CsB4O6 [P21/c]
functional: r2SCAN
net magnetic moment: 0.00 μB per formula unit

monoclinic AuSbO$_{4}$ [No. 10]
functional: r2SCAN+rVV10
net magnetic moment: 0.00 μB per formula unit

monoclinic RaCoO$_{3}$ [No. 12]
functional: r2SCAN
remark: the magnetic order is undecided
net magnetic moment: 1.0 μB per formula unit

SmRu2Al2B [P4/mmm]
functional: r2SCAN
remark: 4f moments left out
net magnetic moment: 0.00 μB per formula unit

monoclinic Cr$_{4}$ZrVC$_{4}$ [No. 12]
functional: r2SCAN
remark: another spin order may be lower
net magnetic moment: 4.99 μB per formula unit

BaCaCl8 [C2/m]
functional: r2SCAN+rVV10
net magnetic moment: 0.00 μB per formula unit

MnSbF8 [P-1]
functional: r2SCAN+U+rVV10
remark: the magnetic order is undecided
net magnetic moment: 4.0 μB per formula unit

cubic Cs$_{2}$GeSi [No. 195]
functional: r2SCAN
net magnetic moment: 0.00 μB per formula unit

trigonal CrTiNbN$_{3}$ [No. 164]
functional: HSE06
remark: another spin order may be lower
net magnetic moment: 2.19 μB per formula unit

tetragonal Zr$_{3}$SiO$_{8}$ [No. 121]
functional: r2SCAN+rVV10
net magnetic moment: 0.00 μB per formula unit

hexagonal Li$_{2}$CdAs$_{2}$ [No. 186]
functional: r2SCAN+rVV10
net magnetic moment: 0.00 μB per formula unit

hexagonal Nb$_{3}$S$_{4}$ [No. 176]
functional: PBE
net magnetic moment: 0.00 μB per formula unit

tetragonal Bi$_{2}$MgO$_{4}$ [No. 135]
functional: HSE06
net magnetic moment: 0.00 μB per formula unit

rhombohedral LuGaO [No. 166]
functional: r2SCAN
net magnetic moment: 0.00 μB per formula unit

hexagonal Na$_{4}$HgAs$_{2}$ [No. 194]
functional: r2SCAN+rVV10
net magnetic moment: 0.00 μB per formula unit

CuZrTiO5 [P212121]
functional: r2SCAN+U+rVV10
net magnetic moment: 0.00 μB per formula unit

tetragonal LaRh$_{2}$ [No. 141]
functional: r2SCAN
net magnetic moment: 0.00 μB per formula unit

orthorhombic ZrAtBr$_{2}$ [No. 40]
functional: r2SCAN+rVV10
net magnetic moment: 0.00 μB per formula unit

cubic ScZrPd$_{6}$ [No. 225]
functional: r2SCAN
net magnetic moment: 0.00 μB per formula unit

LaNiMnGe2 [F222]
functional: PBEsol
remark: another spin order may be lower
net magnetic moment: 3.39 μB per formula unit

rhombohedral Y$_{2}$FeNi$_{6}$ [No. 166]
functional: r2SCAN
net magnetic moment: 0.00 μB per formula unit

tetragonal GaS$_{2}$ [No. 115]
functional: r2SCAN+rVV10
net magnetic moment: 0.00 μB per formula unit

tetragonal Cs$_{4}$SiSe$_{4}$ [No. 121]
functional: PBE
net magnetic moment: 0.00 μB per formula unit

monoclinic Sr$_{4}$Ta$_{2}$S$_{9}$ [No. 13]
functional: r2SCAN
net magnetic moment: 0.00 μB per formula unit